Al4Ag2CoTa (P4/mmm, #123) / LDA / volume of the unit cell 117.9 Å³ / number of formula units Z 1
Sn4Ag3Sr2Ge (P-4m2, #115) / r2SCAN / volume of the conventional unit cell 257.7 Å³ / number of formula units Z 1
bismuth arsenide (R3m, #160) / r2SCAN+rVV10 / cell volume V (hexagonal axes, Z = 3) 167.2 Å³
Sr3Ca3Sn2Si (P-62c) / PBEsol / unit cell volume (18 atoms) 582.7 Å³
SnNi (P6/mmm, #191) / PBE / unit cell volume 105.8 Å³ / number of formula units Z 3
Ag2MnGaTe4 (Pmn21) / r2SCAN / unit cell volume 493.1 Å³ / number of atoms in the cell 16
Ti3Hf6Sc3AsTe23 (P31m, #157) / r2SCAN / unit cell volume 1104 Å³ / number of atoms in the cell 36 / volume per atom 30.68 Å³
Ca2Rb2AsSb (P4mm, #99) / SevenNet-0+D3(BJ) (machine-learned potential) / cell volume 220.7 Å³ / number of atoms in the cell 6
Cu3Al (Imm2) / PET-OMat-S (machine-learned potential) / volume of the unit cell 99.72 Å³ / number of formula units Z 2 / volume per atom 12.46 Å³
GeHf3O8 (P2/m) / BLYP / conventional cell volume (12 atoms) 149.2 Å³
Sn2CdZnCu4S8 (C2, #5) / PBEsol / unit cell volume 643.0 Å³ / number of atoms in the cell 32
AgEuSeF (P4/nmm, #129) / HSE06 / cell volume (Z = 2) 162.0 Å³
Zn4OS3 (Pmn21, #31) / AM05 / volume of the conventional unit cell (16 atoms) 278.7 Å³ / volume per atom 17.42 Å³
niobium nitride (Pm-3m, #221) / HSE06 / volume of the conventional unit cell (6 atoms) 75.06 Å³ / volume per atom 12.51 Å³
K3Ag3Sb2 (R-3m) / r2SCAN / unit cell volume (hexagonal axes) 746.2 Å³ / number of formula units Z 3
Ti2ZrBaO7 (C2, #5) / rigid-ion Morse (force field) / volume of the unit cell (Z = 2) 334.7 Å³ / volume per atom 15.21 Å³